DFT results

Formula & Symmetry & Theory & Computed onset above band gap [eV] & Onset of direct absorption at 10 per μm [eV] & Direct absorption at 589 nm [per μm] & Efficiency of an ideal solar cell 0.5 μm thick by direct absorption [%] \\
\hline
Li4Mn3SnO8 & C2/m & r²SCAN+U shifted to the HSE06 gap & 0.23 & 4.49 & 0.00 & 11.6 \\
MgAuF6 & R-3 & r²SCAN shifted to the HSE06 gap & 0.15 & 4.15 & 0.00 & 4.5 \\
rhombohedral MnTiS3 & #148 & r²SCAN shifted to the HSE06 gap & 0.04 & 1.60 & 51 & 30.5 \\
Sr3FeSbO7 & I4mm & r²SCAN+U shifted to the HSE06 gap & 1.04 & 4.45 & 0.00 & 0.8 \\
orthorhombic Na3AlP2 & #72 & r²SCAN shifted to the HSE06 gap & 0.25 & 2.83 & 0.00 & 12.7 \\
MgNiCo2O6 & P-1 & r²SCAN+U shifted to the HSE06 gap & 0.11 & 2.22 & 0.00 & 18.9 \\
triclinic SrLa2Co3O9 & #2 & r²SCAN+U shifted to the HSE06 gap & 0.24 & 2.11 & 9.5 & 24.6 \\
monoclinic Tl2CeAcSe4 & #10 & r²SCAN+rVV10 shifted to the HSE06 gap & 1.45 & 4.30 & 0.00 & 3.7 \\